Calculated properties

According to r2SCAN+rVV10, C15H14BrNO4 (P1) has a 24 component of the elastic stiffness tensor in Voigt notation of -3.4 GPa, a 25 component of the elastic stiffness tensor in Voigt notation of -1.5 GPa, a 26 component of the elastic stiffness tensor in Voigt notation of 6.0 GPa, a 34 component of the elastic stiffness tensor in Voigt notation of -1.8 GPa, a 35 component of the elastic stiffness tensor in Voigt notation of -0.3 GPa and a 36 component of the elastic stiffness tensor in Voigt notation of 0.6 GPa.
At the r2SCAN+rVV10 level, InO8Te2V (P2_1/c) shows a 11 component of the elastic stiffness tensor in Voigt notation of 71.7 GPa, a 12 component of the elastic stiffness tensor in Voigt notation of 26.9 GPa, a 13 component of the elastic stiffness tensor in Voigt notation of 32.4 GPa, a 22 component of the elastic stiffness tensor in Voigt notation of 100 GPa, a 23 component of the elastic stiffness tensor in Voigt notation of 47.9 GPa and a 33 component of the elastic stiffness tensor in Voigt notation of 98.1 GPa.
According to r2SCAN+rVV10, CaC2O4·3H2O (P-1) has a 11 component of the elastic stiffness tensor in Voigt notation of 58.4 GPa, a 12 component of the elastic stiffness tensor in Voigt notation of 18.1 GPa, a 13 component of the elastic stiffness tensor in Voigt notation of 22.6 GPa, a 22 component of the elastic stiffness tensor in Voigt notation of 45.8 GPa, a 23 component of the elastic stiffness tensor in Voigt notation of 26.7 GPa and a 33 component of the elastic stiffness tensor in Voigt notation of 71.6 GPa.
At the r²SCAN level, Ba5Sn4 (C2/m) shows a 11 component of the elastic stiffness tensor in Voigt notation of 38.2 GPa, a 12 component of the elastic stiffness tensor in Voigt notation of 21.7 GPa, a 13 component of the elastic stiffness tensor in Voigt notation of 15.6 GPa, a 22 component of the elastic stiffness tensor in Voigt notation of 56.6 GPa, a 23 component of the elastic stiffness tensor in Voigt notation of 17.4 GPa and a 33 component of the elastic stiffness tensor in Voigt notation of 47.3 GPa.
According to r²SCAN, Ga2Mg3Sr2 (C2/m) has a 11 component of the elastic stiffness tensor in Voigt notation of 57.3 GPa, a 12 component of the elastic stiffness tensor in Voigt notation of 24.5 GPa, a 13 component of the elastic stiffness tensor in Voigt notation of 15.3 GPa, a 22 component of the elastic stiffness tensor in Voigt notation of 69.7 GPa, a 23 component of the elastic stiffness tensor in Voigt notation of 22.7 GPa and a 33 component of the elastic stiffness tensor in Voigt notation of 59.3 GPa.
At the r²SCAN level, Sr5Si2N6 (C2/c) shows a 46 component of the elastic stiffness tensor in Voigt notation of -9.3 GPa.
At the r²SCAN level, AgCa3Cu (P2_1/m) shows a 44 component of the elastic stiffness tensor in Voigt notation of 20.0 GPa, a 55 component of the elastic stiffness tensor in Voigt notation of 14.7 GPa, a 66 component of the elastic stiffness tensor in Voigt notation of 19.9 GPa, a 15 component of the elastic stiffness tensor in Voigt notation of -1.8 GPa, a 25 component of the elastic stiffness tensor in Voigt notation of 4.3 GPa and a 35 component of the elastic stiffness tensor in Voigt notation of -5.5 GPa.
According to r2SCAN+U, betaII-FeLi2O4Si has a 11 component of the elastic stiffness tensor in Voigt notation of 245 GPa, a 12 component of the elastic stiffness tensor in Voigt notation of 75.4 GPa, a 13 component of the elastic stiffness tensor in Voigt notation of 73.1 GPa, a 22 component of the elastic stiffness tensor in Voigt notation of 142 GPa, a 23 component of the elastic stiffness tensor in Voigt notation of 47.4 GPa and a 33 component of the elastic stiffness tensor in Voigt notation of 147 GPa.
At the r²SCAN level, ordered Hf2.5Ti0.5In2 (P4/mmm) shows a 11 component of the elastic stiffness tensor in Voigt notation of 195 GPa, a 12 component of the elastic stiffness tensor in Voigt notation of 55.8 GPa, a 13 component of the elastic stiffness tensor in Voigt notation of 76.1 GPa, a 33 component of the elastic stiffness tensor in Voigt notation of 160 GPa, a 44 component of the elastic stiffness tensor in Voigt notation of 81.0 GPa and a 66 component of the elastic stiffness tensor in Voigt notation of 23.3 GPa.
At the r2SCAN+rVV10 level, AsBiCa2Ga (P2_1/m) shows a 46 component of the elastic stiffness tensor in Voigt notation of 8.7 GPa.
At the r²SCAN level, Au6GaMg (P4/mmm) shows a 11 component of the elastic stiffness tensor in Voigt notation of 137 GPa, a 12 component of the elastic stiffness tensor in Voigt notation of 128 GPa, a 13 component of the elastic stiffness tensor in Voigt notation of 120 GPa, a 33 component of the elastic stiffness tensor in Voigt notation of 135 GPa, a 44 component of the elastic stiffness tensor in Voigt notation of 13.8 GPa and a 66 component of the elastic stiffness tensor in Voigt notation of 23.2 GPa.
At the r²SCAN level, Ag2InSrZn (Imm2) shows a 44 component of the elastic stiffness tensor in Voigt notation of 20.7 GPa, a 55 component of the elastic stiffness tensor in Voigt notation of 22.5 GPa and a 66 component of the elastic stiffness tensor in Voigt notation of 14.5 GPa.
According to r2SCAN+U, K2Co(HPO3)2·2H2O (C2/m) has a 11 component of the elastic stiffness tensor in Voigt notation of 60.4 GPa, a 12 component of the elastic stiffness tensor in Voigt notation of 21.0 GPa, a 13 component of the elastic stiffness tensor in Voigt notation of 19.6 GPa, a 22 component of the elastic stiffness tensor in Voigt notation of 105 GPa, a 23 component of the elastic stiffness tensor in Voigt notation of 11.6 GPa and a 33 component of the elastic stiffness tensor in Voigt notation of 46.6 GPa.
According to r²SCAN, CMn2Si2Zr2 (C2/m) has a 11 component of the elastic stiffness tensor in Voigt notation of 298 GPa, a 12 component of the elastic stiffness tensor in Voigt notation of 106 GPa, a 13 component of the elastic stiffness tensor in Voigt notation of 51.8 GPa, a 22 component of the elastic stiffness tensor in Voigt notation of 281 GPa, a 23 component of the elastic stiffness tensor in Voigt notation of 133 GPa and a 33 component of the elastic stiffness tensor in Voigt notation of 282 GPa.
According to r²SCAN, Er2InPd2 (P4/mbm) has a 11 component of the elastic stiffness tensor in Voigt notation of 143 GPa, a 12 component of the elastic stiffness tensor in Voigt notation of 77.5 GPa, a 13 component of the elastic stiffness tensor in Voigt notation of 76.8 GPa, a 33 component of the elastic stiffness tensor in Voigt notation of 131 GPa, a 44 component of the elastic stiffness tensor in Voigt notation of 46.5 GPa and a 66 component of the elastic stiffness tensor in Voigt notation of 42.2 GPa.
According to r2SCAN+rVV10, Ba10O3Sb4 (I4/mmm) has a 11 component of the elastic stiffness tensor in Voigt notation of 79.1 GPa, a 12 component of the elastic stiffness tensor in Voigt notation of 25.1 GPa, a 13 component of the elastic stiffness tensor in Voigt notation of 26.3 GPa, a 33 component of the elastic stiffness tensor in Voigt notation of 66.0 GPa, a 44 component of the elastic stiffness tensor in Voigt notation of 20.3 GPa and a 66 component of the elastic stiffness tensor in Voigt notation of 23.7 GPa.
According to r2SCAN+rVV10, NbS4W (Pm) has a 46 component of the elastic stiffness tensor in Voigt notation of 3.4 GPa.
At the r²SCAN level, Ba2N2O12Si6Sr (P-3) shows a 11 component of the elastic stiffness tensor in Voigt notation of 181 GPa, a 12 component of the elastic stiffness tensor in Voigt notation of 63.7 GPa, a 13 component of the elastic stiffness tensor in Voigt notation of 37.2 GPa, a 33 component of the elastic stiffness tensor in Voigt notation of 118 GPa, a 44 component of the elastic stiffness tensor in Voigt notation of 45.1 GPa and a 14 component of the elastic stiffness tensor in Voigt notation of 12.9 GPa.
At the r2SCAN+rVV10 level, GeSe6Ti (C2/m) shows a 44 component of the elastic stiffness tensor in Voigt notation of 26.7 GPa, a 55 component of the elastic stiffness tensor in Voigt notation of 10.2 GPa, a 66 component of the elastic stiffness tensor in Voigt notation of 12.0 GPa, a 15 component of the elastic stiffness tensor in Voigt notation of 1.7 GPa, a 25 component of the elastic stiffness tensor in Voigt notation of -2.2 GPa and a 35 component of the elastic stiffness tensor in Voigt notation of -6.2 GPa.
According to r²SCAN, Ca2O5W (P2_1/c) has a 44 component of the elastic stiffness tensor in Voigt notation of 47.6 GPa, a 55 component of the elastic stiffness tensor in Voigt notation of 41.2 GPa, a 66 component of the elastic stiffness tensor in Voigt notation of 63.2 GPa, a 15 component of the elastic stiffness tensor in Voigt notation of -4.9 GPa, a 25 component of the elastic stiffness tensor in Voigt notation of -10.4 GPa and a 35 component of the elastic stiffness tensor in Voigt notation of -8.4 GPa.
At the r²SCAN level, As6NiRh (C2/m) shows a 46 component of the elastic stiffness tensor in Voigt notation of 2.0 GPa.
At the r²SCAN level, Cu7S4 (Pnma) shows a 44 component of the elastic stiffness tensor in Voigt notation of 8.8 GPa, a 55 component of the elastic stiffness tensor in Voigt notation of 36.2 GPa and a 66 component of the elastic stiffness tensor in Voigt notation of 11.5 GPa.
At the r²SCAN level, O8Ta3 (Pmma) shows a 11 component of the elastic stiffness tensor in Voigt notation of 303 GPa, a 13 component of the elastic stiffness tensor in Voigt notation of 162 GPa and a 33 component of the elastic stiffness tensor in Voigt notation of 310 GPa.
According to r²SCAN, Co5Ge7 (I4mm) has a 11 component of the elastic stiffness tensor in Voigt notation of 289 GPa, a 12 component of the elastic stiffness tensor in Voigt notation of 124 GPa, a 13 component of the elastic stiffness tensor in Voigt notation of 89.0 GPa, a 33 component of the elastic stiffness tensor in Voigt notation of 289 GPa, a 44 component of the elastic stiffness tensor in Voigt notation of 84.3 GPa and a 66 component of the elastic stiffness tensor in Voigt notation of 122 GPa.
At the r²SCAN level, RhPt2Ge4 (C2/m) shows a 11 component of the elastic stiffness tensor in Voigt notation of 311 GPa, a 12 component of the elastic stiffness tensor in Voigt notation of 97.4 GPa, a 13 component of the elastic stiffness tensor in Voigt notation of 95.2 GPa, a 22 component of the elastic stiffness tensor in Voigt notation of 158 GPa, a 23 component of the elastic stiffness tensor in Voigt notation of 111 GPa and a 33 component of the elastic stiffness tensor in Voigt notation of 245 GPa.
According to r²SCAN, Ni3SiY4 (Pmm2) has a 44 component of the elastic stiffness tensor in Voigt notation of 31.3 GPa, a 55 component of the elastic stiffness tensor in Voigt notation of 22.6 GPa and a 66 component of the elastic stiffness tensor in Voigt notation of 39.5 GPa.
At the r²SCAN level, CoMn5Ta6 (Immm) shows a 44 component of the elastic stiffness tensor in Voigt notation of 101 GPa, a 55 component of the elastic stiffness tensor in Voigt notation of 153 GPa and a 66 component of the elastic stiffness tensor in Voigt notation of 99.6 GPa.
At the r²SCAN level, Au2Mg5Y (Immm) shows a 11 component of the elastic stiffness tensor in Voigt notation of 60.8 GPa, a 12 component of the elastic stiffness tensor in Voigt notation of 48.4 GPa, a 13 component of the elastic stiffness tensor in Voigt notation of 62.2 GPa, a 22 component of the elastic stiffness tensor in Voigt notation of 106 GPa, a 23 component of the elastic stiffness tensor in Voigt notation of 35.6 GPa and a 33 component of the elastic stiffness tensor in Voigt notation of 104 GPa.
According to r²SCAN, Al2Fe5W (I4/mmm) has a 11 component of the elastic stiffness tensor in Voigt notation of 253 GPa, a 12 component of the elastic stiffness tensor in Voigt notation of 9.9 GPa, a 13 component of the elastic stiffness tensor in Voigt notation of 130 GPa, a 33 component of the elastic stiffness tensor in Voigt notation of 210 GPa, a 44 component of the elastic stiffness tensor in Voigt notation of 121 GPa and a 66 component of the elastic stiffness tensor in Voigt notation of 27.2 GPa.
At the r2SCAN+rVV10 level, Ba2CaLaTe4 (P2/m) shows a 46 component of the elastic stiffness tensor in Voigt notation of 14.9 GPa.
According to r²SCAN, Ba3Cu2Er2O10Pt (C2/m) has a 46 component of the elastic stiffness tensor in Voigt notation of -2.1 GPa.
At the r2SCAN+rVV10 level, HgPSb (P3m1) shows a 11 component of the elastic stiffness tensor in Voigt notation of 88.1 GPa, a 12 component of the elastic stiffness tensor in Voigt notation of 19.2 GPa, a 13 component of the elastic stiffness tensor in Voigt notation of 27.6 GPa, a 33 component of the elastic stiffness tensor in Voigt notation of 40.3 GPa, a 44 component of the elastic stiffness tensor in Voigt notation of 15.5 GPa and a 14 component of the elastic stiffness tensor in Voigt notation of -16.4 GPa.